DFT results

When LiCuGa2Se2S2 in C2 (+2.4% biaxial strain in the (010) plane) is calculated with DFT (r2SCAN) (remark: without LO-TO splitting), the ω$_{max}$(Γ) is 369 1/cm. We ran r2SCAN+rVV10 on cesium rhodium vanadium sulfide (Cs$_2$RhVS$_4$) in Fddd, orthorhombic and found that its m$_e$*[100] is 12 m0. When LaNi2Ga5 in Immm is calculated with DFT (r2SCAN), the plasma energy ħω_p is 5.0 eV, the rms Fermi velocity is 0.72 ×10⁶ m/s, the total density of states at E$_F$ (spin up + spin down) is 0.31 per eV per atom, the EPC constant λ is 0.35, the λ$_{tr}$ is 0.35 and the phonon energy ħω where cumulative λ$_{tr}$(ω) reaches λ$_{tr}$/2 is 13 meV. When Tb$_3$P$_2$S in Immm, orthorhombic is calculated with DFT (r2SCAN), the modulus of rigidity (G) is 66 GPa and the Young's modulus is 161 GPa. When potassium sodium thallium bromide (K$_2$NaTlBr$_4$) in P2/m, monoclinic is calculated with r2SCAN+rVV10, the first-neighbor distance r(Na–Br) is 3.07 Å, the first-neighbor distance r(K–Br) is 3.18 Å and the first-neighbor distance r(Tl–Br) is 3.25 Å. When zinc oxide (ZnO) in P3m1, trigonal (calculated at 300 K) is calculated with DFT (r2SCAN), the phonon thermal conductivity in the a direction inside one 100 nm grain is 19 W/(m K), the intragranular κ$_{lat}$ along the b axis (grain size 100 nm) is 19 W/(m K) and the lattice thermal conductivity κ$_L$ of an individual 100 nm crystallite along the c axis is 14 W/(m K). We ran r2SCAN shifted to the HSE06 gap on bismuth niobium oxide (Bi$_4$Nb$_2$O$_{11}$) in P$\bar{1}$, triclinic and found that its direct absorption onset at α = 1 μm⁻¹ is 3.61 eV, its calculated absorption onset relative to the band gap is 0.13 eV, its direct absorption onset at α = 10 μm⁻¹ is 4.24 eV, its linear absorption coefficient (direct transitions, 589 nm) is 0.00 per μm and its η$_{max}$ of an ideal 0.5 μm thick solar cell (direct transitions only) is 0.8 %. When Cs2Pt3S4 in Fmmm is calculated with r2SCAN and r2SCAN+rVV10, the highest polar LO phonon frequency is 316 1/cm. We ran r2SCAN + SOC on holes in the valence band of barium strontium tungsten oxide (Ba$_2$SrWO$_6$) in R$\bar{3}$, rhombohedral and found that its thermoelectric power (TEP) at 600 K with doping of 1e+18 per cubic centimetre is 851 μV/K, its thermoelectric power (TEP) at 600 K with doping of 1e+19 per cubic centimetre is 653 μV/K, its thermoelectric power (TEP) at 600 K with doping of 1e+20 per cubic centimetre is 454 μV/K and its thermoelectric power (TEP) at 600 K with doping of 1e+21 per cubic centimetre is 254 μV/K. We ran DFT (r2SCAN) on the (100) face of AuCu3-type UIn$_3$ (terminated by 2 In over UIn and, on the other side, terminated by UIn over 2 In) and found that its mean E$_{surf}$ is 1.03 J/m^2 and its half the trace of the mean surface stress tensor (tensile positive) is 1.2 N/m. We ran DFT-PBEsol on aluminum titanium oxide (Al$_2$TiO$_5$) in Pnnm, orthorhombic (under biaxial strain of +1% in the (010) plane) and found that its calculated E$_g$^dir is 3.672 eV. We ran r2SCAN+rVV10 on defect chalcopyrite ZnIn$_2$Te$_4$ (calculated at 300 K) and found that its phonon thermal conductivity in the a direction inside one 100 nm grain is 2.2 W/(m K), its intragranular κ$_{lat}$ along the b axis (grain size 100 nm) is 2.2 W/(m K) and its lattice thermal conductivity κ$_L$ of an individual 100 nm crystallite along the c axis is 1.9 W/(m K). We ran r2SCAN+rVV10 on gold cobalt sulfide (AuCoS$_2$) in P6$_3$/mmc, hexagonal and found that its directional harmonic mean hole mass ⟨1/m$_h$*⟩⁻¹ is 0.838 m0. When aluminum molybdenum oxide (AlMo$_3$O$_6$) in P321, trigonal is calculated with DFT (r2SCAN), the formation energy per atom is -2.20 eV atom⁻¹. When holes in La2Ag2O2TeSe in P4mm is calculated with r2SCAN + SOC, the thermoelectric power (TEP) at room temperature with doping of 1e+18 per cubic centimetre is 429 μV/K, the thermoelectric power (TEP) at room temperature with doping of 1e+19 per cubic centimetre is 240 μV/K, the thermoelectric power (TEP) at room temperature with doping of 1e+20 per cubic centimetre is 102 μV/K and the thermoelectric power (TEP) at room temperature with doping of 1e+21 per cubic centimetre is 46 μV/K. We ran r2SCAN+rVV10 on P63/mmc ScAl3C3(10-10) on Fm-3m Li2O(111) and found that its work of separation (WoS) is 0.969 J/m^2, its shortest nearest-neighbor distance across the interface is 1.86 Å and its interface dipole potential is 2.38 eV. We ran DFT (r2SCAN) on cubic Laves phase YbRh$_2$ and found that its ħω_p is 3.16 eV, its Fermi velocity v$_F$ (rms) is 1.63 ×10⁵ m/s and its λ × ρ$_0$ is 11.2 ×10⁻¹⁶ Ω m². When sodium copper bromide (Na$_2$CuBr$_4$) in C2/m, monoclinic is calculated with r2SCAN+rVV10, the m$_e$* (DOS) is 6.4 m0, the N$_C$ (300 K) is 4.1e+20 cm⁻³, the spacing of the two lowest conduction bands in the spin channel of the CBM is 3.78 eV, the hole mass is 4.2 m0, the hole density-of-states effective mass is 3.5 m0 and the effective density of states at the valence band edge at room temperature is 1.6e+20 cm⁻³. When a carbon dopant on an arsenic site in strontium arsenide (SrAs) in P$\bar{6}$2m, hexagonal (2e position (0, 0, 0.3), grown under conditions most conducive to this defect) is calculated with r2SCAN+rVV10 with HSE06 band edges, the formation energy for E$_F$ in the middle of the band gap is 3.61 eV. When calcium lead gallium oxide (CaPbGa$_4$O$_8$) in Imm2, orthorhombic is calculated with DFT (r2SCAN), the principal EFG component V$_{zz}$ at the Ga site is -1.98 ×10²¹ V/m², the Ga quadrupolar asymmetry parameter η$_Q$ is 0.49, the modulus of the gallium nuclear quadrupole coupling e²Qq/h is 8.18 MHz and the highest NQR transition frequency for Ga is 4.25 MHz. When Ba$_3$Cu$_2$Sn$_4$ intermetallic in C2/m, monoclinic is calculated with DFT (r2SCAN), the mean net atomic charge of Ba from Bader analysis is 1.28 e, the mean net atomic charge of Cu from Bader analysis is -0.45 e and the mean net atomic charge of Sn from Bader analysis is -0.73 e. When MnF$_2$(100) (P4$_2$/mnm)/AgTaF$_6$(001) (P4$_2$/mcm) is calculated with r2SCAN+rVV10, the work of separation (WoS) is 0.44 J/m^2, the shortest nearest-neighbor distance across the interface is 2.29 Å and the interface dipole potential is 0.70 eV. We ran r2SCAN+rVV10 on Th$_3$Bi$_4$ intermetallic in I$\bar{4}$3d, cubic and found that its volume is 31.8 Å³/atom. We ran DFT (r2SCAN) on SrScSn intermetallic in P4/nmm, tetragonal and found that its elastic tensor component C$_{11}$ is 81.5 GPa, its elastic tensor component C$_{12}$ is 19.5 GPa, its elastic tensor component C$_{13}$ is 24.1 GPa, its elastic tensor component C$_{33}$ is 76.3 GPa, its elastic tensor component C$_{44}$ is 26.3 GPa and its elastic tensor component C$_{66}$ is 34.1 GPa. We ran DFT (r2SCAN) on AlB2-type MgB2 in P6/mmm and found that its B-2p N(E$_F$) per eV per B atom is 0.30. We ran r2SCAN+rVV10 with HSE06 band edges on a vacancy on the sulfur sublattice in Ag$_2$In$_2$SeS$_3$ in C2, monoclinic (2b position, fractional coordinates 0, 0.25, 0.5, optimal growth conditions for forming the defect) (remark: further charges may be stable) and found that its formation energy for E$_F$ in the middle of the band gap is 1.37 eV. We ran DFT (r2SCAN) on ytterbium niobium oxide (Yb$_6$NbO$_{12}$) in R$\bar{3}$, rhombohedral and found that its wavenumber of the lowest-lying optical phonon at the Brillouin zone centre (negative if imaginary) is 97.11 1/cm. When Y$_4$RhIr intermetallic in C2/c, monoclinic is calculated with DFT (r2SCAN), the Y-4d N(E$_F$) per eV per Y atom is 0.97, the Rh-4d N(E$_F$) per eV per Rh atom is 0.21 and the Ir-5d N(E$_F$) per eV per Ir atom is 0.24. When HfCu$_2$Zn$_2$ intermetallic in Pmmn, orthorhombic is calculated with DFT (r2SCAN), the position of the reflectivity dip is 440 nm and the reflectance at the dip is 43 %. We ran r2SCAN+rVV10 with HSE06 band edges on HfZrO$_4$(001) (P2$_1$) [ferroelectric hafnia (100)]/SiO$_2$(001) (P4$_1$2$_1$2) and found that its valence band offset ΔE$_v$ (positive if lower in SiO$_2$) is 1.61 eV and its conduction band offset ΔE$_c$ (positive if lower in SiO$_2$) is -0.225 eV. When uranium rhenium carbide (UReC$_2$) in Pnma, orthorhombic is calculated with DFT (r2SCAN), the elastic tensor component C$_{11}$ is 457 GPa, the elastic tensor component C$_{12}$ is 156 GPa, the elastic tensor component C$_{13}$ is 233 GPa, the elastic tensor component C$_{22}$ is 405 GPa, the elastic tensor component C$_{23}$ is 193 GPa and the elastic tensor component C$_{33}$ is 507 GPa. We ran r2SCAN+rVV10 on PtIr2(NH3)10Cl10 in C2/m and found that its ⟨V$_{Bader}$⟩(Pt) is 14.2 Å^3, its ⟨V$_{Bader}$⟩(Ir) is 14.5 Å^3, its ⟨V$_{Bader}$⟩(N) is 13.5 Å^3, its ⟨V$_{Bader}$⟩(H) is 3.3 Å^3 and its ⟨V$_{Bader}$⟩(Cl) is 28.9 Å^3.